CrNiS$_{4}$Ti [Imma, #74], T/K = 600 by r2SCAN meta-GGA (remark: metallic, and in good metals electrons carry most of the heat; the lattice part leaves out scattering by electrons, so may be too high) → single-grain lattice thermal conductivity κ$_{l}$ (a axis, 100 nm grain) 2.2 W/m-K, lattice thermal conductivity along the b axis within a single 100 nm grain 2.6 W/m-K, lattice thermal conductivity along the c axis within a single 100 nm grain 1.8 W/m-K